First-principles data

- Hf2ZrSi (hafnium zirconium silicide) (Cmcm, no. 63): r2SCAN magnitude of the Zr quadrupole coupling constant 33.3 MHz, highest zero-field quadrupole resonance frequency of the Zr nuclei 9.78 MHz, V_zz at the Si nucleus 1.14 ×10²¹ V/m², silicon electric field gradient (EFG) asymmetry parameter 0.03
- TlAgZrCl6 (thallium silver zirconium chloride) (P-31c, no. 163): r2SCAN+rVV10 magnitude of the Zr quadrupole coupling constant 3.43 MHz, highest zero-field quadrupole resonance frequency of the Zr nuclei 1.03 MHz, V_zz at the Cl nucleus 5.10 ×10²¹ V/m², chlorine electric field gradient (EFG) asymmetry parameter 0.79, magnitude of the Cl quadrupole coupling constant 10.1 MHz, highest zero-field quadrupole resonance frequency of the Cl nuclei 5.53 MHz
- ordered Ag3In0.5Ga0.5 (P4/mmm, no. 123): r2SCAN magnitude of the Ga quadrupole coupling constant 3.14 MHz, highest zero-field quadrupole resonance frequency of the Ga nuclei 1.57 MHz
- CuHgNiF6 (copper mercury nickel fluoride) (P4_2nm, no. 102): r2SCAN+U magnitude of the Ni quadrupole coupling constant 18.3 MHz, highest zero-field quadrupole resonance frequency of the Ni nuclei 9.16 MHz
- CuTl2AsO4 (P2_1, no. 4): r2SCAN magnitude of the As quadrupole coupling constant 36.6 MHz, highest zero-field quadrupole resonance frequency of the As nuclei 19.4 MHz
- SrCaCuP2O8 (P-1, no. 2): r2SCAN+U magnitude of the Ca quadrupole coupling constant 1.91 MHz, highest zero-field quadrupole resonance frequency of the Ca nuclei 0.403 MHz, V_zz at the Cu nucleus -14.6 ×10²¹ V/m², copper electric field gradient (EFG) asymmetry parameter 0.11, magnitude of the Cu quadrupole coupling constant 77.9 MHz, highest zero-field quadrupole resonance frequency of the Cu nuclei 39.0 MHz
- Sc3Pd5Zn intermetallic (P6_3/mcm, no. 193): r2SCAN magnitude of the Zn quadrupole coupling constant 0.971 MHz, highest zero-field quadrupole resonance frequency of the Zn nuclei 0.291 MHz
- C2H8CoMoN2O4 (P2_1/c, no. 14): r2SCAN+rVV10 magnitude of the Mo quadrupole coupling constant 2.55 MHz, highest zero-field quadrupole resonance frequency of the Mo nuclei 0.708 MHz
- LaTaN3 (lanthanum tantalum nitride) (P2_1/c, no. 14): r2SCAN magnitude of the Ta quadrupole coupling constant 2304 MHz, highest zero-field quadrupole resonance frequency of the Ta nuclei 494 MHz
- Ti2MnIr2AgAl2 (P-4m2): r2SCAN magnitude of the Al quadrupole coupling constant 2.04 MHz, highest zero-field quadrupole resonance frequency of the Al nuclei 0.599 MHz
- SrCo2Sb2 (strontium cobalt antimonide) (I4/mmm, no. 139): r2SCAN magnitude of the Co quadrupole coupling constant 40.3 MHz, highest zero-field quadrupole resonance frequency of the Co nuclei 8.64 MHz, V_zz at the Sb nucleus 20.5 ×10²¹ V/m², antimony electric field gradient (EFG) asymmetry parameter 0.00, magnitude of the Sb quadrupole coupling constant 269 MHz, highest zero-field quadrupole resonance frequency of the Sb nuclei 80.6 MHz
- Au4GaBi2Sb (gold gallium bismuth antimonide) (P2/m, no. 10): r2SCAN magnitude of the Sb quadrupole coupling constant 82.0 MHz, highest zero-field quadrupole resonance frequency of the Sb nuclei 23.7 MHz
- C12H13ClO (Cc, no. 9): r2SCAN+rVV10 magnitude of the Cl quadrupole coupling constant 68.8 MHz, highest zero-field quadrupole resonance frequency of the Cl nuclei 34.5 MHz
- SrLaZn2 intermetallic (P4/mmm, no. 123): r2SCAN magnitude of the La quadrupole coupling constant 25.4 MHz, highest zero-field quadrupole resonance frequency of the La nuclei 5.43 MHz, V_zz at the Zn nucleus -0.02 ×10²¹ V/m²
- HfTa2Fe9 intermetallic (R-3m, no. 166): r2SCAN magnitude of the Ta quadrupole coupling constant 463 MHz, highest zero-field quadrupole resonance frequency of the Ta nuclei 99.3 MHz
- KAg3HfS4 (potassium silver hafnium sulfide) (P-43m, no. 215): r2SCAN+rVV10 magnitude of the S quadrupole coupling constant 9.67 MHz, highest zero-field quadrupole resonance frequency of the S nuclei 4.83 MHz